Calculated properties

We ran DFT (r2SCAN) on intermetallic Ba3Zn2Ga3 (Cmcm) and found that its unit cell volume (Z = 4) is 917.1 Å³.
When rubidium sodium zinc phosphide (RbNaZn2P2) (P4mm) is calculated with r2SCAN+D3(BJ), the conventional cell volume is 132.1 Å³ and the number of formula units Z is 1.
When paraelectric LiNbO3 (R-3c) is calculated with DFT (PBEsol), the conventional cell volume (hexagonal axes, Z = 6) is 317.6 Å³.
When intermetallic Au3Cu (I4/mmm) is calculated with rMS-RPBEl, the volume of the conventional unit cell (Z = 2) is 126.9 Å³.
When strontium hafnium tantalum oxide (Sr3Hf2TaO9) (P4/mmm) is calculated with DFT (r2SCAN), the unit cell volume is 204.2 Å³ and the number of formula units Z is 1.
We ran vdW-DF2 on nickel palladium phosphide (NiPdP) (P-62m) and found that its volume of the unit cell (Z = 3) is 133.6 Å³.
When AlSCl (P2_1/m) is calculated with r2SCAN+D3(BJ), the volume of the unit cell is 144.8 Å³ and the number of formula units Z is 2.
We ran DFT (r2SCAN) on intermetallic Hf3Cu2Zn9 (Immm) and found that its volume of the unit cell (28 atoms) is 423.6 Å³.
We ran r2SCAN+rVV10 on intermetallic LuNiAl2 (Cmcm) and found that its unit cell volume (16 atoms) is 265.5 Å³.
We ran optB88-vdW on DyAs (Fm-3m) and found that its unit cell volume is 195.1 Å³ and its number of atoms in the cell is 8.
We ran hybrid DFT (HSE06) on LiTlGeF6 (P312) and found that its cell volume (Z = 1) is 143.2 Å³.
When Al4SbAsBi2 (I-4) is calculated with PBE0, the cell volume V is 459.8 Å³ and the number of formula units Z is 2.
We ran PET-OMat-S (machine-learned potential) on vanadium niobium oxide (VNbO4) (I4_1/a) and found that its conventional cell volume (24 atoms) is 255.3 Å³.
When sodium platinum antimonide (NaPt2Sb2) (P4/nmm) is calculated with DFT (r2SCAN), the cell volume is 228.2 Å³ and the number of formula units Z is 2.
We ran PBE+D3(BJ) on B6N5P (P-6m2) and found that its volume of the unit cell is 121.9 Å³ and its number of formula units Z is 1.
We ran rev-vdW-DF2 on GaSb2BAs4 (P3m1) and found that its cell volume V (Z = 1) is 203.0 Å³ and its volume per atom is 25.37 Å³.
We ran DFT (r2SCAN) on palladium selenide (Pd5Se4) (P2) and found that its unit cell volume is 183.7 Å³, its number of formula units Z is 1 and its volume per atom is 20.41 Å³.
We ran hybrid DFT (HSE06) on Pb4ZnS3Se2 (R3m) and found that its unit cell volume (hexagonal axes) is 781.2 Å³ and its number of formula units Z is 3.
We ran PET-OMAD-S+D3(BJ) (machine-learned potential) on Cd2Mg3S2Te3 (R3m) and found that its unit-cell volume (hexagonal axes) is 850.9 Å³ and its number of formula units Z is 3.
When HfAu2Zn (Fm-3m) is calculated with DFT (r2SCAN), the volume of the unit cell (16 atoms) is 279.5 Å³.
When Zr4Pd4In2BiSb (I-4) is calculated with DFT (r2SCAN), the volume of the conventional unit cell is 522.9 Å³ and the number of formula units Z is 2.
We ran DFT (r2SCAN) on calcium bismuth titanium oxide (CaBi15Ti12O48) (P1) and found that its unit-cell volume is 972.8 Å³, its number of formula units Z is 1 and its volume per atom is 12.80 Å³.
We ran DFT (r2SCAN) on lead holmium scandium oxide (Pb4Ho3ScO14) (R-3m) and found that its cell volume V (hexagonal axes) is 885.1 Å³, its number of atoms in the cell is 66 and its volume per atom is 13.41 Å³.
When strontianite (SrCO3) (Pnma) is calculated with revTPSS, the conventional cell volume (Z = 4) is 261.4 Å³.
When Li2OsGa2 (R-3m) is calculated with DFT (r2SCAN), the cell volume V (hexagonal axes, Z = 3) is 212.4 Å³ and the volume per atom is 14.16 Å³.
We ran DFT (r2SCAN) on scandium cobalt germanide (Sc2Co3Ge) (P6_3/mmc) and found that its conventional cell volume (Z = 2) is 173.2 Å³.
When ThAs (Fm-3m) is calculated with DFT (r2SCAN), the unit cell volume is 217.3 Å³, the number of formula units Z is 4 and the volume per atom is 27.16 Å³.
When intermetallic MnCo4Al5 (P4/mmm) is calculated with DFT (PBEsol), the unit cell volume is 114.9 Å³, the number of formula units Z is 1 and the volume per atom is 11.49 Å³.
When tin germanide (SnGe) (P6_3mc) is calculated with PET-MAD-S 1.6 (machine-learned potential), the volume of the conventional unit cell is 116.2 Å³ and the number of formula units Z is 2.
When scandium zirconium tantalum oxide (ScZr2TaO8) (I-4) is calculated with DFT (PBE), the unit cell volume is 272.5 Å³ and the number of atoms in the cell is 24.
We ran DFT (PBEsol) on intermetallic IrNi4Zn5 (P4/mmm) and found that its cell volume is 118.7 Å³ and its number of formula units Z is 1.
When TiHfCN (P4/mmm) is calculated with DFT (r2SCAN), the unit-cell volume is 44.30 Å³ and the number of formula units Z is 1.